{"formula": "W2Rh9Pt", "sg": "P4/mmm", "xc": "r2SCAN meta-GGA", "hyperbolic bandwidth [eV]": 0.00, "avg. Im ε_inter for λ from 800 to 2500 nm": 80}
{"formula": "Ca2PdGe2", "sg": "C2/m", "xc": "r2SCAN meta-GGA", "elastic constant C44 [GPa]": 42.2, "elastic constant C55 [GPa]": 41.1, "elastic constant C66 [GPa]": 40.3, "elastic constant C15 [GPa]": -4.7, "elastic constant C25 [GPa]": 9.5, "elastic constant C35 [GPa]": 2.6}
{"formula": "Rb2PdAuO4", "sg": "Amm2", "xc": "r²SCAN shifted to the HSE06 gap", "zero-frequency electronic refractive index": 2.61, "high-frequency dielectric constant": 6.84, "long-wavelength refractive-index anisotropy": 2.090, "double refraction for 589 nm light": 2.152, "optical absorption edge at 1 μm⁻¹ (direct transitions only) [eV]": 1.35}
{"formula": "Th3P4-type zirconium(IV) nitride", "case": "(211)-oriented surface", "xc": "r2SCAN meta-GGA", "remark": "may be polar", "γ_surf [J m-2]": 2.1}
{"formula": "Hg2Zn3S4Se", "sg": "I-4m2", "xc": "r2SCAN meta-GGA", "formation energy [eV/atom]": -0.7}
{"formula": "Zr3Al5", "sg": "I4/mmm", "xc": "r2SCAN meta-GGA", "absorption cross section per particle volume (C_abs/V) for a small sphere immersed in water, 400 to 700 nm [μm²/μm³]": 12, "absorption cross section per particle volume (C_abs/V) for a small sphere immersed in water, 700 to 1350 nm [μm²/μm³]": 4.5}
{"formula": "La2Au3Sb", "sg": "Pmm2", "xc": "r2SCAN meta-GGA", "Fermi-level DOS projected onto La 5d orbitals (per eV per La atom)": 0.75, "Fermi-level DOS projected onto La 4f orbitals (per eV per La atom)": 0.085, "Fermi-level DOS projected onto Au 5d orbitals (per eV per Au atom)": 0.043, "Fermi-level DOS projected onto Sb 5s orbitals (per eV per Sb atom)": 0.020, "Fermi-level DOS projected onto Sb 5p orbitals (per eV per Sb atom)": 0.15}
{"formula": "ScHf4Zr3", "sg": "Pmm2", "xc": "r2SCAN meta-GGA", "K_0 [GPa]": 98}
{"formula": "RbCd2InBr6", "sg": "C2/c", "xc": "r²SCAN+rVV10", "EFG V_zz (Rb) [×10²¹ V/m²]": 1.91, "rubidium electric field gradient (EFG) asymmetry parameter": 0.19, "size of the Rb NMR quadrupolar coupling C_Q [MHz]": 6.16, "highest zero-field quadrupole resonance frequency of the Rb nuclei [MHz]": 3.10, "EFG V_zz (Cd) [×10²¹ V/m²]": -8.14, "cadmium electric field gradient (EFG) asymmetry parameter": 0.65}
{"formula": "ZrIrIn5", "sg": "P4/mmm", "case": "neutral Zr monovacancy, 28-atom cell", "xc": "r²SCAN-L", "DOS within ~0.4 eV of E_F [states/eV per atom]": 0.362}
{"formula": "Mn2TeS6", "sg": "C2/m", "xc": "r²SCAN+rVV10", "elastic constant C11 [GPa]": 42.8, "elastic constant C12 [GPa]": 19.2, "elastic constant C13 [GPa]": 39.8, "elastic constant C22 [GPa]": 130, "elastic constant C23 [GPa]": 17.3, "elastic constant C33 [GPa]": 61.0}
{"formula": "Tl5GaI6", "sg": "C2/m", "xc": "r²SCAN+rVV10", "NN Ga–I separation [Å]": 3.30, "NN Tl–I separation [Å]": 3.44}
{"formula": "CaAuP", "sg": "P63/mmc", "xc": "MACE-MPA-0 (machine-learned potential)", "remark": "without LO-TO splitting", "maximum zone-center phonon frequency (no LO-TO splitting) [cm-1]": 230}
{"formula": "KBSe4", "sg": "C2/c", "xc": "HSE06 hybrid DFT", "calculated minimum vertical gap between the valence and conduction bands [eV]": 2.20, "calculated band gap with SOC [eV]": 2.12}
{"formula": "Ni8N", "sg": "Fm-3m", "case": "spins alternating (001) planes", "xc": "r2SCAN meta-GGA", "remark": "doubtful: it includes the strain energy of another functional's geometry", "total energy minus that of the run with ferromagnetic starting moments [meV per Ni atom]": -0.03}
{"formula": "EuBr2·6H2O", "sg": "P321", "xc": "r²SCAN+rVV10", "NN O–H separation [Å]": 0.97, "NN H–Br separation [Å]": 2.37, "NN Eu–O separation [Å]": 2.55}
{"formula": "C10H10Cl4MnN2", "sg": "C2/c", "xc": "r²SCAN+rVV10", "T_N [K]": 0.88, "mean-field transition temperature T_MF [K]": 2.8, "paramagnetic Curie temperature θ_p [K]": -3.4, "magnon energy bandwidth [meV]": 0.26, "fastest spin-wave speed [km/s]": 0.12, "minimum magnon velocity v_min [km/s]": 0.08}
{"formula": "InAlTeO6", "sg": "P-31c", "case": "holes", "xc": "r²SCAN with spin–orbit coupling", "remark": "The holes are so heavy that they may hop rather than move in bands, which the calculation assumes", "absolute Seebeck coefficient S(T = 300 K) at doping level N = 1e+18 cm⁻³ [μV K⁻¹]": 845, "absolute Seebeck coefficient S(T = 300 K) at doping level N = 1e+19 cm⁻³ [μV K⁻¹]": 646, "absolute Seebeck coefficient S(T = 300 K) at doping level N = 1e+20 cm⁻³ [μV K⁻¹]": 448, "absolute Seebeck coefficient S(T = 300 K) at doping level N = 1e+21 cm⁻³ [μV K⁻¹]": 252}
{"formula": "Ba3RuSb2O6", "sg": "P-3m1", "xc": "rMS-RPBEl", "DOS within ~0.4 eV of E_F [states/eV per atom]": 0.311}
{"formula": "Ba3TeSe2", "sg": "P-3m1", "xc": "r²SCAN+rVV10", "modulus of rigidity (G) [GPa]": 21.7, "E-modulus [GPa]": 54.6, "Poisson coefficient": 0.26, "density ρ [g cm⁻³]": 5.04, "modulus of hydrostatic compression [GPa]": 37.6, "A^U": 1.2}
{"formula": "PrCd (110) (Pm-3m)/CuScO2 (11-20) (P63/mmc) stack", "xc": "r²SCAN+rVV10 with HSE06 band edges", "remark": "this method failed a lab check: a barrier's change between two metals on one substrate; 4f levels left out", "Schottky barrier Φ_n [eV]": 1.23, "Schottky barrier Φ_p [eV]": 2.42}
{"formula": "Mg3TeSe2", "sg": "Cc", "xc": "r2SCAN meta-GGA", "powder d_eff [pm/V]": 4.32, "largest nonlinear optical coefficient d with fundamental and second harmonic polarised in the same direction [pm/V]": 6.11, "Miller's ratio [pm/V]": 0.097}
{"formula": "RhPt8Al2", "sg": "C2/m", "xc": "r2SCAN meta-GGA", "Im ε_inter at ħω = 0.5 eV": 150, "Im ε_inter at ħω = 0.75 eV": 95, "Im ε_inter at ħω = 1 eV": 72, "Im ε_inter at ħω = 1.25 eV": 50, "Im ε_inter at ħω = 1.5 eV": 36, "Im ε_inter at ħω = 2 eV": 23}
{"formula": "NiAlCrO4", "sg": "P4122", "case": "at 300 K", "xc": "r²SCAN+U", "third- to second-order force ratio F_3/F_2 in percent at classical thermal displacements": 14, "percent 4-phonon contribution to τ⁻¹ of heat-carrying phonons": 2, "percentage of lattice thermal conductivity from wave-like tunnelling": 1}
{"formula": "C8H15ClN4O3", "sg": "P-1", "xc": "r²SCAN+rVV10", "hull distance [meV atom⁻¹]": 162, "cohesive energy per atom [eV/atom]": 4.44, "density ρ [g cm⁻³]": 1.51}
{"formula": "V2Rh", "sg": "C2/m", "xc": "HISS", "mean atomic volume [A^3/atom]": 13}
{"formula": "Hf4InAlN2", "sg": "P-6m2", "xc": "r2SCAN meta-GGA", "remark": "metallic, and in good metals electrons carry most of the heat", "ratio of bulk to shear moduli (K/G)": 1.50, "longitudinal sound velocity [km/s]": 5.19, "transverse sound velocity [km/s]": 3.08, "average sound speed v_avg [km/s]": 3.42, "Debye temperature θ_D [K]": 402, "κ_ph,min [W m⁻¹ K⁻¹]": 0.99}
{"formula": "Na2CrF4", "sg": "P21/c", "case": "(010)-oriented surface, 4.7 Å film", "xc": "r2SCAN meta-GGA", "CBM depth below vacuum [eV]": 1.3}
{"formula": "Sr2LaF8", "sg": "Immm", "xc": "r2SCAN meta-GGA", "separation of the valence-band edges of the two spin channels [eV]": 0.11}
{"formula": "AgReCl6", "sg": "R-3", "xc": "r2SCAN meta-GGA", "formation energy [eV/atom]": -0.8}
{"formula": "BaPd2Cu3", "sg": "P6/mmm", "xc": "PET-OMat-S (machine-learned potential)", "G_VRH [GPa]": 35.12, "modulus of elasticity (Hill average) [GPa]": 92.39, "C11 [GPa]": 113.0, "C12 [GPa]": 56.77, "C13 [GPa]": 66.21, "C33 [GPa]": 161.1}
{"formula": "Tb5Ga3", "sg": "I4/mcm", "xc": "r2SCAN meta-GGA", "remark": "metallic, and in good metals electrons carry most of the heat", "ratio of bulk to shear moduli (K/G)": 1.77, "longitudinal sound velocity [km/s]": 3.60, "transverse sound velocity [km/s]": 2.04, "average sound speed v_avg [km/s]": 2.27, "Debye temperature θ_D [K]": 228, "κ_ph,min [W m⁻¹ K⁻¹]": 0.49}